Calculations on CaHgSn in #186 with r2SCAN yield a shear modulus of 30.4 GPa, a Young's modulus of 75.8 GPa, a Poisson ratio of 0.25, a density of 7.55 g/cm³, a hydrostatic bulk modulus of 48.6 GPa and a universal anisotropy index of 0.28.

With r2SCAN+rVV10, we obtain for BaAg2(011)/InP(110) a shortest distance across of 2.63 Å and an interface dipole of -2.45 eV.

With HSE06, we obtain for the (110) MgZnSn2As4 surface in #82 (As-terminated, with MgSn beneath, from the bulk band edges) a surface electron affinity of 4.2 eV.

Calculations on Cs3MnH5 in #140 with PBEsol+DMFT yield a largest lasting moment of a d shell in the paramagnet of 4.723 μB and a largest instantaneous moment of a d shell of 4.753 μB.